When Ti5NbCN5 (No. 156) is calculated with r2SCAN meta-GGA, the a-axis lattice constant is 3.017 Å and the lattice constant c is 14.91 Å.
We ran r2SCAN meta-GGA on orthorhombic copper germanium selenide and found that its a-axis lattice constant is 3.988 Å, its b-axis lattice constant is 11.72 Å, its lattice constant c is 5.538 Å, its ρ_calc is 5.600 g/cc, its mean nearest-neighbour distance is 2.386 Å and its average nearest-neighbor distance around Se (CN = 4) is 2.413 Å. Experiment gives it a = 5.589, c = 5.485 Å (298 K, on the paper's own axes) and a density of 5.57 g/cm³.
When CaAgZnSi2 (No. 119) (+1.5% biaxial strain in the (001) plane) is calculated with r2SCAN meta-GGA, the a-axis lattice constant is 4.253 Å, the lattice constant c is 10.38 Å, the ρ_calc is 4.765 g/cc, the mean nearest-neighbour distance is 2.597 Å, the shortest Ca–neighbor distance in the first coordination shell is 3.222 Å and the longest Ca bond length in the first coordination shell is 3.356 Å.
We ran DFT (PBE) on ordered Ba0.6Sr0.4TiO3 (No. 12) and found that its a-axis lattice constant is 16.904 Å, its lattice constant c is 6.907 Å and its lattice angle β is 105.79 degrees.